Simulation summary

At the r2SCAN+rVV10 level, C21H15NS2 (P-1) shows a splitting of the top two valence bands of 0.10 eV.

At the r2SCAN level, FeH7Na3 (P4_2/mnm) shows a splitting of the top two valence bands of 0.00 eV.

According to r2SCAN, Ag2GeS3 (Imm2) has a splitting of the top two valence bands of 0.52 eV.

At the r2SCAN+rVV10 level, C8H8N2O3 (P-1) shows a splitting of the top two valence bands of 0.00 eV.

At the r2SCAN+rVV10 level, Rb3BS3 (P21/c) shows a splitting of the top two valence bands of 0.00 eV.

According to r2SCAN, Hf2N2O (C2) has a splitting of the top two valence bands of 0.03 eV.

According to r2SCAN, Cd2Sb2O7 (Fd-3m) has a splitting of the top two valence bands of 0.00 eV.

At the r2SCAN+rVV10 level, Al2Br8InRb (R-3) shows a splitting of the top two valence bands of 0.76 eV.

According to r2SCAN, AuCuS (Cmcm) has a splitting of the top two valence bands of 0.05 eV.

According to r2SCAN+rVV10, Fr2O2 (Immm) has a splitting of the top two valence bands of 0.57 eV.

At the r2SCAN+rVV10 level, C11H11BrN2O2 (P2_1) shows a splitting of the top two valence bands of 0.00 eV.

According to r2SCAN, AgBS2 (R3c) has a splitting of the top two valence bands of 0.23 eV.

According to r2SCAN+rVV10, Sr2GeAs2 (P21/c) has a splitting of the top two valence bands of 0.00 eV.

At the r2SCAN+rVV10 level, PoS6Sn2 (P-31m) shows a splitting of the top two valence bands of 0.61 eV.

At the r2SCAN level, F5K4Tl (I4/m) shows a splitting of the top two valence bands of 1.94 eV.

At the r2SCAN level, LaScO3 (P63/mmc) shows a splitting of the top two valence bands of 0.22 eV.

At the r2SCAN level, Ba6Nb2O11 (P1) shows a splitting of the top two valence bands of 0.00 eV.

At the r2SCAN level, Cd4KO12V3 (Cc) shows a splitting of the top two valence bands of 0.00 eV.

According to r2SCAN+rVV10, AlPSiSr2 (P2_1/m) has a splitting of the top two valence bands of 0.38 eV.

At the r2SCAN level, tantalum dioxyfluoride (Cc) shows a splitting of the top two valence bands of 0.04 eV.

At the r2SCAN level, BaO6SbV (P-31c) shows a splitting of the top two valence bands of 0.00 eV.

According to r2SCAN+rVV10, Dy2K3PmSe6 (C2/m) has a splitting of the top two valence bands of 0.00 eV.

At the r2SCAN level, Li5O5Sb (C2/m) shows a splitting of the top two valence bands of 0.01 eV.

At the r2SCAN level, sodalite-type BGa3Ge3H4Na4O12 shows a splitting of the top two valence bands of 0.00 eV.

At the r2SCAN+rVV10 level, thallium(III) selenide (C2/c) shows a splitting of the top two valence bands of 0.09 eV.

At the r2SCAN level, CaGe2P2 (P4_2mc) shows a splitting of the top two valence bands of 1.03 eV.

According to r2SCAN+rVV10, Au3NbSe4 (P-43m) has a splitting of the top two valence bands of 0.00 eV.

According to r2SCAN, MgGeF6 (Fm-3m) has a splitting of the top two valence bands of 0.00 eV.

At the r2SCAN+rVV10 level, KRaCl3 (R-3) shows a splitting of the top two valence bands of 0.00 eV.

At the r2SCAN level, In2O3 (P63/mmc) shows a splitting of the top two valence bands of 0.00 eV.

At the r2SCAN+rVV10 level, AlPSe2S2 (P1) shows a splitting of the top two valence bands of 0.47 eV.

According to r2SCAN+rVV10, KNaSe (Pnma) has a splitting of the top two valence bands of 0.00 eV.